Computed values

formula & space group & system & theory & remark & result \\
\hline
sodium nickel oxide & No. 14 & [100], [010] shear strain component = +3% & PBEsol & - & minimum optical phonon frequency ω$_{min}$ at the Γ point (imaginary modes negative) 128.0 1/cm \\
BaLa$_{2}$O$_{4}$ & No. 62 & O vacancy, on the 4c site with fractional coordinates (0.49, 0.25, 0.28) & r²SCAN with HSE06 band edges & further charges may be stable & emission linewidth at 300 K for hole capture by the +1 charge state 0.50 eV \\
Ca2AgRuO6 & R3 & at 600 K & r²SCAN & - & lattice thermal conductivity κ$_{L}$ of an individual 100 nm crystallite along the a axis 1.9 W m⁻¹ K⁻¹; phonon thermal conductivity in the b direction inside one 100 nm grain 1.9 W m⁻¹ K⁻¹; c-axis lattice thermal conductivity of a single 100 nm grain 1.6 W m⁻¹ K⁻¹ \\
MoSi2-type Ti$_{2}$Zn & - & - & r²SCAN & - & volume 16.1 Å³/atom \\